formula & symmetry & method & remark & result \\
\hline
orthorhombic SnCd$_{2}$GeAs$_{4}$ & Ama2, #40 & PBEsol & - & volume of the conventional unit cell 855.2 Å³; number of formula units Z 4 \\
tetragonal InScN$_{2}$ & I4$_{1}$/amd, #141 & SevenNet-0+D3(BJ) (machine-learned potential) & - & volume of the conventional unit cell 191.8 Å³; number of formula units Z 4 \\
monoclinic In$_{3}$Sc$_{2}$BN$_{6}$ & Cm, #8 & PBE & - & volume of the conventional unit cell 330.5 Å³; number of formula units Z 2 \\
tetragonal HfSrBaS$_{4}$ & I4mm, #107 & r2SCAN+rVV10 & - & volume of the conventional unit cell 369.7 Å³; number of atoms in the cell 14 \\
tetragonal Au$_{5}$ScSi & P4/mmm, #123 & r2SCAN+SOC & - & volume of the conventional unit cell 125.1 Å³; number of atoms in the cell 7; volume per atom 17.87 Å³ \\
hexagonal lithium borocarbide (LiBC) & P6$_{3}$/mmc, #194 & r2SCAN & - & volume of the conventional unit cell 45.66 Å³; number of atoms in the cell 6; volume per atom 7.610 Å³ \\
tetragonal InSc$_{2}$YAs$_{4}$ & I4/mmm, #139 & PET-MAD-S 1.6 (machine-learned potential) & - & volume of the conventional unit cell (Z = 2) 359.9 Å³; volume per atom 22.49 Å³ \\
orthorhombic AlW$_{2}$B$_{4}$ & Immm, #71 & r2SCAN & - & volume of the conventional unit cell 132.4 Å³; number of atoms in the cell 14; volume per atom 9.460 Å³ \\
monoclinic HgC$_{4}$N$_{2}$H$_{4}$Br$_{2}$ & C2/m, #12 & r2SCAN & doubtful & volume of the conventional unit cell (Z = 2) 392.9 Å³; volume per atom 15.11 Å³ \\
orthorhombic iridium diselenide (IrSe$_{2}$) & Pnma, #62 & PBE & - & volume of the conventional unit cell (24 atoms) 485.8 Å³; volume per atom 20.24 Å³ \\
tetragonal Al$_{2}$NiTa & P4/mmm, #123 & rev-vdW-DF2 & - & volume of the conventional unit cell (4 atoms) 56.75 Å³ \\
rhodochrosite (MnCO3) & R-3c & PBE+U & - & volume of the conventional unit cell (hexagonal axes) 325.2 Å³; number of atoms in the cell 30 \\
Na2Si2O5 & I-4 & r2SCAN & - & volume of the conventional unit cell (72 atoms) 1127 Å³ \\
rhombohedral Cd$_{5}$S$_{3}$Se$_{2}$ & R3m, #160 & PBEsol & - & volume of the conventional unit cell (hexagonal axes) 784.0 Å³; number of atoms in the cell 30; volume per atom 26.13 Å³ \\
tetragonal HgNa$_{2}$I$_{4}$ & I-4, #82 & PBEsol & - & volume of the conventional unit cell 585.8 Å³; number of atoms in the cell 14 \\
tetragonal Sn$_{2}$YKO$_{6}$ & P4/mmm, #123 & PBE & - & volume of the conventional unit cell (Z = 1) 138.4 Å³ \\